formula & symmetry & method & DOS at the Fermi level [per eV per atom] \\
\hline
RuRh4Pd & P4/mmm & DFT-r2SCAN & 1.34 \\
BaLaAuSi$_{3}$ & Fmmm, #69 & DFT-r2SCAN & 0.53 \\
CoIr & R-3m & DFT-r2SCAN & 1.07 \\
BaCa$_{3}$Cu & Pm-3m, #221 & DFT-r2SCAN & 0.66 \\
Mg$_{2}$RuGa$_{6}$ & P-3m1, #164 & DFT-r2SCAN & 0.28 \\
Ba$_{6}$Zn$_{5}$In & Cmmm, #65 & DFT-r2SCAN & 0.67 \\
La$_{8}$IrAs$_{3}$Te$_{4}$ & R-3m, #166 & r²SCAN+rVV10 & 0.51 \\
FeAl$_{2}$ & Cmcm, #63 & DFT-r2SCAN & 0.22 \\
Mg$_{7}$In$_{4}$ & P-6m2, #187 & DFT-r2SCAN & 0.26 \\
Ti$_{2}$TaPt$_{3}$ & Imma, #74 & DFT-r2SCAN & 0.62 \\
NbNiB$_{3}$ & Cmcm, #63 & DFT-r2SCAN & 0.45 \\
Sr$_{3}$MgIn$_{2}$ & Cmmm, #65 & DFT-r2SCAN & 0.64 \\
BaRh$_{2}$Cu & R-3m, #166 & DFT-r2SCAN & 0.90 \\
ZrCoGa$_{2}$ & I4mm, #107 & DFT-r2SCAN & 0.47 \\
ScZr$_{2}$AlN & P4/mmm, #123 & DFT-r2SCAN & 0.63 \\
ordered Hf$_{2}$CSe$_{0.5}$S$_{0.5}$ & P-6m2, #187 & DFT-r2SCAN & 0.14 \\
Ag2CuSn & F-43m & DFT-r2SCAN & 0.22 \\
Y2PtAgAl4 & Amm2, no. 38 & DFT-r2SCAN & 0.26 \\
Ca3Cu4Zn2 & C2/m & DFT-r2SCAN & 0.50 \\
CrCo$_{7}$ & P-6m2, #187 & DFT-r2SCAN & 0.80 \\
Mg$_{3}$Pd$_{5}$ & Cmmm, #65 & DFT-r2SCAN & 0.29 \\
Ti$_{9}$Cr$_{4}$Ni & P6$_{3}$/mmc, #194 & DFT-r2SCAN & 0.95 \\
BaSr5Au6 & Cmmm & DFT-r2SCAN & 0.66 \\
Nb$_{14}$WRh & Cmmm, #65 & DFT-r2SCAN & 0.95 \\